Calculations on C4H5N3I2 [P-1] with r2SCAN+rVV10 yield a n(I 5p) per atom summed over filled states of 4.8 and a centroid of the occupied I 5p PDOS (E_VBM = 0) of -1.74 eV.
With r2SCAN+rVV10, we obtain for RbLaNb6Cl18 [R3] a n(Rb 4p) per atom summed over filled states of 6.0, a centroid of the occupied Rb 4p PDOS (E_VBM = 0) of -11.20 eV, a n(La 5d) per atom summed over filled states of 1.5, a n(La 4f) per atom summed over filled states of 0.2, a centroid of the occupied La 4f PDOS (E_VBM = 0) of -3.31 eV and a n(Nb 4d) per atom summed over filled states of 3.8.
With r2SCAN+U, we obtain for Rb2FeIF6 [I4/mmm] a n(F 2p) per atom summed over filled states of 5.7 and a centroid of the occupied F 2p PDOS (E_VBM = 0) of -3.51 eV.
Calculations on RhTi2Se4 [C2/m] with r2SCAN yield a n(Rh 4d) per atom summed over filled states of 8.2, a rhodium 4d band centre (filled states only, Fermi level at zero) of -2.66 eV, a n(Ti 3d) per atom summed over filled states of 2.8, a titanium 3d band centre (filled states only, Fermi level at zero) of -2.69 eV, a n(Se 4p) per atom summed over filled states of 4.5 and a selenium 4p band centre (filled states only, Fermi level at zero) of -4.15 eV.